Simulation summary

Crystal; Symmetry; Method; Unit cell volume (6 atoms) [Å³]
hexagonal Au5Sr; P6/mmm; MS2; 124.1